Computed values

* Gd2SiO5 in P21/c, #14, for T = 600 K: r²SCAN κ_lat (a axis) 1.3 W/m-K, phonon thermal conductivity along b 1.2 W/m-K, c-axis lattice thermal conductivity 1.2 W/m-K
* Ba3Fe2RhO9 in P63mc, #186, for T = 600 K: r2SCAN+U κ_lat (a axis) 1.8 W/m-K, phonon thermal conductivity along b 1.8 W/m-K, c-axis lattice thermal conductivity 1.6 W/m-K
* CsEr6CI12 in R-3, #148, for T = 600 K: r2SCAN+rVV10 lattice thermal conductivity κL 0.30 W/m-K, isotopically pure lattice thermal conductivity 0.30 W/m-K, lattice contribution to the thermal conductivity with 100 nm grains 0.27 W/m-K, lattice thermal diffusivity (D_lat) 0.26 mm²/s, constant-volume heat capacity 1.16 MJ/(m³ K), heat-capacity-weighted anharmonic phonon linewidth as a percentage of frequency 6.9
* La2InGaO6 in P21/c, #14, for T = 300 K: r²SCAN lattice thermal conductivity κL 4.3 W/m-K, isotopically pure lattice thermal conductivity 4.3 W/m-K, lattice contribution to the thermal conductivity with 100 nm grains 3.0 W/m-K, lattice thermal diffusivity (D_lat) 1.6 mm²/s, constant-volume heat capacity 2.63 MJ/(m³ K), heat-capacity-weighted anharmonic phonon linewidth as a percentage of frequency 3.1
* hexagonal tungsten bronze-type AlF3, for T = 600 K: r²SCAN κ_lat (a axis) 5.4 W/m-K, phonon thermal conductivity along b 4.9 W/m-K, c-axis lattice thermal conductivity 7.1 W/m-K
* Ca4RuO6 in R-3c, #167, for T = 600 K: r²SCAN lattice thermal conductivity κL 2.8 W/m-K, isotopically pure lattice thermal conductivity 2.8 W/m-K, lattice contribution to the thermal conductivity with 100 nm grains 2.5 W/m-K, lattice thermal diffusivity (D_lat) 0.91 mm²/s, constant-volume heat capacity 3.08 MJ/(m³ K), heat-capacity-weighted anharmonic phonon linewidth as a percentage of frequency 4.9
* ordered Mg0.5Hg0.5Se in Cm, #8, for T = 300 K: r2SCAN+rVV10 lattice thermal conductivity κL 0.77 W/m-K, isotopically pure lattice thermal conductivity 0.78 W/m-K, lattice contribution to the thermal conductivity with 100 nm grains 0.63 W/m-K, lattice thermal diffusivity (D_lat) 0.54 mm²/s, constant-volume heat capacity 1.43 MJ/(m³ K), heat-capacity-weighted anharmonic phonon linewidth as a percentage of frequency 6.0
* Y6UO12 in R-3, #148, for T = 300 K: r²SCAN lattice thermal conductivity κL 4.8 W/m-K, isotopically pure lattice thermal conductivity 4.8 W/m-K, lattice contribution to the thermal conductivity with 100 nm grains 3.3 W/m-K, lattice thermal diffusivity (D_lat) 2.0 mm²/s, constant-volume heat capacity 2.37 MJ/(m³ K), heat-capacity-weighted anharmonic phonon linewidth as a percentage of frequency 2.1
* CaNiP2O7 in P-1, at 600 K: r2SCAN+U lattice thermal conductivity κL 1.5 W/m-K, isotopically pure lattice thermal conductivity 1.5 W/m-K, lattice contribution to the thermal conductivity with 100 nm grains 1.5 W/m-K, lattice thermal diffusivity (D_lat) 0.49 mm²/s, constant-volume heat capacity 3.16 MJ/(m³ K), heat-capacity-weighted anharmonic phonon linewidth as a percentage of frequency 6.5
* Cs2MnTiSe4 in Fddd, at 300 K: r2SCAN+rVV10 κ_lat (a axis) 1.2 W/m-K, phonon thermal conductivity along b 0.42 W/m-K, c-axis lattice thermal conductivity 0.26 W/m-K
* Ca2ZnMoO6 in R3, at 300 K: r²SCAN lattice thermal conductivity κL 3.0 W/m-K, isotopically pure lattice thermal conductivity 3.0 W/m-K, lattice contribution to the thermal conductivity with 100 nm grains 2.4 W/m-K, lattice thermal diffusivity (D_lat) 1.1 mm²/s, constant-volume heat capacity 2.77 MJ/(m³ K), heat-capacity-weighted anharmonic phonon linewidth as a percentage of frequency 4.4
* ordered Zr0.5Ti0.5S3 in Pm, #6, for T = 600 K: r2SCAN+rVV10 lattice thermal conductivity κL 3.1 W/m-K, isotopically pure lattice thermal conductivity 3.1 W/m-K, lattice contribution to the thermal conductivity with 100 nm grains 2.4 W/m-K, lattice thermal diffusivity (D_lat) 1.5 mm²/s, constant-volume heat capacity 2.02 MJ/(m³ K), heat-capacity-weighted anharmonic phonon linewidth as a percentage of frequency 6.5
* Gd4Al4O11 in Pm, #6, for T = 600 K: r²SCAN κ_lat (a axis) 4.2 W/m-K, phonon thermal conductivity along b 3.8 W/m-K, c-axis lattice thermal conductivity 3.6 W/m-K
* AuAlSe2 in P42/m, #84, for T = 300 K: r2SCAN+rVV10 κ_lat (a axis) 1.4 W/m-K, phonon thermal conductivity along b 1.4 W/m-K, c-axis lattice thermal conductivity 4.2 W/m-K
* NdSe2 in P21/c, at 600 K: r2SCAN+rVV10 lattice thermal conductivity κL 1.3 W/m-K, isotopically pure lattice thermal conductivity 1.3 W/m-K, lattice contribution to the thermal conductivity with 100 nm grains 1.1 W/m-K, lattice thermal diffusivity (D_lat) 0.78 mm²/s, constant-volume heat capacity 1.66 MJ/(m³ K), heat-capacity-weighted anharmonic phonon linewidth as a percentage of frequency 3.1
* K2MgH4 in I4/mmm, #139, for T = 300 K: r²SCAN lattice thermal conductivity κL 9.2 W/m-K, isotopically pure lattice thermal conductivity 9.4 W/m-K, lattice contribution to the thermal conductivity with 100 nm grains 5.0 W/m-K, lattice thermal diffusivity (D_lat) 5.7 mm²/s, constant-volume heat capacity 1.62 MJ/(m³ K), heat-capacity-weighted anharmonic phonon linewidth as a percentage of frequency 3.4